## TlPuF4 [P4/mmm]
r²SCAN results
formation energy per atom: -3.39 eV/atom